Within r²SCAN, CsNa3(NO3)4 [R32, rhombohedral] is found to have a mean Bader charge (Cs) of 0.92 e, a mean Bader charge (Na) of 0.91 e, a mean Bader charge (N) of 0.90 e and a mean Bader charge (O) of -0.60 e.

V12Al3Sn [Pmmm] was studied in r²SCAN, where its mean Bader charge (V) equals 0.20 e, its mean Bader charge (Al) equals -0.37 e and its mean Bader charge (Sn) equals -1.32 e.